First-principles data

At the PET-MAD-S 1.6 (machine-learned potential) level, rhombohedral RbClF2 (R-3m) shows a unit cell volume (hexagonal axes) of 311.6 Å³, a number of formula units Z of 3 and a volume per atom of 25.97 Å³.